monoclinic Co2VTa in P21/m (pressure: 4 GPa) was studied in PET-MAD-S 1.6 (machine-learned potential), where its volume equals 13 Å³/atom.